Compound, Symmetry, Case, Method, Remark, Result
La₆Sn₂Ge, Amm2, -, DFT-r2SCAN, -, plasma frequency ωp 1.96 eV; √⟨v_F²⟩ 2.60 ×10⁵ m/s; ρ0 × λ 35.7 ×10⁻¹⁶ Ω m²; lowest Drude plasma frequency 1.93 eV; maximum plasma frequency 1.99 eV; figure of merit ρλ along the optimal transport axis 33.6 ×10⁻¹⁶ Ω m²
TaVPd₄, C2/m, -, DFT-r2SCAN, -, density of electronic states at εF 0.44 per eV per atom
CaLa₆Y₅, C2/m, -, DFT-r2SCAN, -, Y–Y nearest-neighbor distance 3.62 Å; NN La–Y separation 3.66 Å; NN Ca–La separation 3.72 Å
Mg2SnGeAs4, I-4, -, PET-MAD-S 1.6 (machine-learned potential), -, lowest optical-branch frequency at the BZ center (negative for an imaginary mode) 74.97 cm-1
Fm-3m PbSe(110) on F-43m ScPdSb(110), -, -, r2SCAN+rVV10 with HSE06 band edges, -, valence-band offset (film minus the substrate) -0.997 eV; conduction-band offset (film minus the substrate) -1.09 eV
rubidium chloroplatinate (Rb₂PtCl₆), Fm3̄m, "Rb vacancy (V_Rb), under the most favorable growth conditions for the defect", r2SCAN+rVV10 with HSE06 band edges, further charges may be stable, formation energy at the VBM for charge state 0 2.81 eV; formation energy at the VBM for charge state -1 3.79 eV
Zr₂MoIn, P4/mmm, -, DFT-r2SCAN, -, formation energy -0.28 eV atom⁻¹
Ba2Ni7F18, P-1, -, r2SCAN+U, -, modulus of rigidity (G) 38.4 GPa; E 99.9 GPa; Poisson coefficient 0.30; density ρ 5.13 g cm⁻³; bulk modulus (K) 83.2 GPa; universal elastic anisotropy index 0.19
CuAl on 4H-SiC(0001), -, -, r2SCAN with HSE06 band edges, this method failed its lab check, barrier height ΦBn 1.38 eV; barrier height ΦBp 1.76 eV
Ba2BN2F, Pnma, electrons, r2SCAN + SOC, -, largest ratio of power factor to scattering time at 300 K 13 ×10¹⁰ W/(m K² s); largest ratio of power factor to scattering time at 600 K 33 ×10¹⁰ W/(m K² s); largest ratio of power factor to scattering time at 900 K 47 ×10¹⁰ W/(m K² s)
delafossite AgScO₂, R3̄m, -, DD-r2SCANH with spin-orbit coupling, -, excess of the smallest direct bandgap over the fundamental bandgap at the DD-r2SCANH level 0.67 eV
grossite monocalcium dialuminate, -, -, DFT-r2SCAN, -, magnetic moment per atom 0.00 μB per atom
Mg₆SnSiNF, F4̄3m, -, DFT-PBEsol, -, K0 67 GPa
rock-salt barium monotelluride, Fm3̄m, evaluated at temperature T = 600 K, r2SCAN+rVV10, -, upper cut-off frequency enclosing 50% of the integrated spectral thermal conductivity κ(ω) for 100 nm grains 56 cm-1; upper cut-off frequency enclosing 90% of the integrated spectral thermal conductivity κ(ω) for 100 nm grains 88 cm-1
Rb2P3N3, Fmmm, -, BEEF-vdW, doubtful: the cell and its end members may not have kept one structure, "energy of mixing ΔE_mix (reference states: RbN₃ and RbP₃, both in space group I4/mcm) 121.4 meV atom⁻¹"
Nd₅O₄(TeO₃)₂Cl₃, C2/m, -, DFT-r2SCAN, -, elastic modulus c46 -5.1 GPa
Be6RuO8, P-42m, -, DFT-r2SCAN, -, density ρ 3.84 g cm⁻³; formation energy with respect to competing phases 211 meV atom⁻¹; cohesive energy 5.86 eV atom⁻¹
Ta2Se3S, P-6m2, -, r2SCAN+rVV10, -, plasma frequency ωp 2.01 eV; √⟨v_F²⟩ 2.80 ×10⁵ m/s; ρ0 × λ 37.0 ×10⁻¹⁶ Ω m²; lowest Drude plasma frequency 1.08 eV; maximum plasma frequency 2.34 eV; figure of merit ρλ along the optimal transport axis 27.8 ×10⁻¹⁶ Ω m²
PrCoGa, Pnma, -, DFT-r2SCAN, -, maximum atomic-sphere spin moment excluding 4f moments 1.59 μB; energy by which the best altermagnetic configuration is favored over the best non-altermagnetic one -9.1 meV per magnetic atom
CuZnSeS, R3m, -, DFT-r2SCAN, -, Bader volume averaged over Cu sites 13.8 Å³; Bader volume averaged over Zn sites 13.5 Å³; Bader volume averaged over Se sites 27.8 Å³; Bader volume averaged over S sites 24.2 Å³
GdCu₂In, Fm3̄m, -, DFT-PBEsol, -, lowest optical-branch frequency at the BZ center (negative for an imaginary mode) 103.7 cm-1
SrAuZn, Pnma, -, PET-OMat-S (machine-learned potential), -, K0 45 GPa
AuCuGa₂O₄, P6̄m2, -, DFT-HSE06, -, formation energy -1.31 eV atom⁻¹
Ag₂CdSnTe₃S, Cm, holes, r2SCAN + SOC, "The undoped crystal's own electrons and holes change the coefficient by 10 μV/K or more up to 10¹⁸ per cm³ at 300 K, up to 10¹⁹ at 600 K and up to 10²⁰ at 900 K, and the second set's often at heavier doping and lower temperature too. Those values, of which some even have their sign reversed, hang on the gap, and on giving electrons and holes the same relaxation time. r2SCAN usually makes a gap too narrow. HSE06 gives these bands a gap of 0.57 eV", "(PF/τ)_max (300 K, abs(S) ≥ 100 μV/K) 6.1 ×10¹⁰ W/(m K² s)"
orthorhombic nickel monogermanide, Pnma, ε_biax = -3% in the (001) plane, DFT-PBEsol, without LO-TO splitting, ω_max(Γ) 299 cm-1
BeTe₀.₇₅₄Se₀.₂₄₆, F4̄3m, random alloy, DFT-r2SCAN, -, ΔH_mix 24.9 meV atom⁻¹; enthalpic interaction parameter 0.268 eV per shared site; density ρ 4.87 g cm⁻³; excess volume relative to Vegard's law 0.1 %
(110) Zr₂CoGa surface, P2₁/m, thickness t = 9.1 Å, DFT-PBEsol, -, density of states within about 0.2 eV of the Fermi energy 1.054 states/eV per atom
CoGaBrCl₄, P1̄, -, r2SCAN+U+rVV10, -, electron density-of-states effective mass 21 m_0; effective density of states in the conduction band at 300 K 2.4e+21 cm⁻³; energy distance to the next-lowest conduction band with the same spin orientation 0.00 eV; hole effective mass 2.3 m_0; density-of-states mass md* for holes 4.6 m_0; NV (300 K) 2.5e+20 cm⁻³
Pr₅Si₄, P4₁2₁2, -, DFT-r2SCAN, -, formation energy -0.75 eV atom⁻¹
VTc, Pm3̄m, "neutral vanadium vacancy (Vac_V), V-rich limit", DFT-r2SCAN, -, unrelaxed formation energy E_f 4.11 eV; total moment difference (final − initial) 0.0 μB
Y2SnSe4, C2/m, -, r2SCAN + SOC, "The undoped crystal's own electrons and holes change the coefficient by 10 μV/K or more up to 10¹⁸ per cm³ at 900 K, and the second set's often at heavier doping and lower temperature too. Those values hang on the gap, and on giving electrons and holes the same relaxation time. r2SCAN usually makes a gap too narrow. HSE06 gives these bands a gap of 1.20 eV", intrinsic Seebeck coefficient at 600 K -134 μV/K; intrinsic Seebeck coefficient at 900 K -108 μV/K
Y3Co2Al7, R-3m, -, DFT-r2SCAN, -, Y 4d projected DOS at the Fermi level (states/eV per Y atom) 0.86; Co 3d projected DOS at the Fermi level (states/eV per Co atom) 0.96; Al 3p projected DOS at the Fermi level (states/eV per Al atom) 0.26